DFT results

Calculations on CoIrLa$_6$Rh$_2$ [R3, rhombohedral] with DFT (r2SCAN) yield a N(E$_F$) with SOC of 0.49 per eV per atom and a cohesive energy including spin-orbit coupling of 4.95 eV atom⁻¹.
With r2SCAN+rVV10, we obtain for TiSi$_2$(001) (Fddd)/SiS$_2$(100) (Ibam) (remark: this method failed a lab check: work of separation) a work of separation of 0.45 J/m^2.
With r2SCAN+rVV10 with HSE06 band edges, we obtain for N on O's site in BaBi2O4 [C2/m] (site 4i at 0.08 0 0.17) an emission bandwidth at room temperature for electron capture by a center of charge 0 of 0.49 eV.
With hybrid DFT (HSE06), we obtain for BV [Pnma, orthorhombic] a density of states N(E) averaged over approximately E$_F$ ± 0.4 eV of 0.186 states/eV per atom, a Voigt–Reuss–Hill shear modulus of 263.3 GPa, an isotropic Young's modulus in the Voigt–Reuss–Hill (VRH) scheme of 613.4 GPa, a Hill-averaged Poisson ratio of 0.165, a polycrystalline longitudinal sound velocity of 10.63 km s⁻¹ and a v$_t$ (polycrystal) of 6.735 km s⁻¹.
With HSE06 + SOC, we obtain for electrons in the conduction band of Ga$_2$Se$_2$Te [I4$_1$md, tetragonal] a (S²σ/τ)_max at room temperature of 12 ×10¹⁰ W/(m K² s), a (S²σ/τ)_max at T = 600 K of 35 ×10¹⁰ W/(m K² s) and a (S²σ/τ)_max at T = 900 K of 51 ×10¹⁰ W/(m K² s).
With DFT (r2SCAN), we obtain for Pd2Pt7CuSb2 [Cmmm] a 4d-projected electron count per Pd site in the occupied bands of 9.3, a normalized first moment of the occupied Pd 4d projected density of states about E$_F$ of -3.18 eV, a 5d-projected electron count per Pt site in the occupied bands of 9.0, a normalized first moment of the occupied Pt 5d projected density of states about E$_F$ of -3.27 eV, a 3d-projected electron count per Cu site in the occupied bands of 9.7 and a normalized first moment of the occupied Cu 3d projected density of states about E$_F$ of -2.19 eV.
Calculations on GeMgO$_3$ [P2$_1$/m, monoclinic] (at 300 K) with r2SCAN+rVV10 yield a 50% quantile of the κ$_L$-weighted phonon frequency distribution for a 100 nm grain size of 131 cm⁻¹ and a 90% quantile of the κ$_L$-weighted phonon frequency distribution for a 100 nm grain size of 294 cm⁻¹.
Calculations on Rb3U3Ge2O13 [P-62c] with r2SCAN+U yield a computed band gap of 2.45 eV.